Simulation summary

Task: estimate the PBEsol against the same structure relaxed again result for tetragonal ZrOS [P4/nmm] (compare: structure).
Answer: PBEsol energy relative to the lower-energy structure in its trial report -21 meV atom⁻¹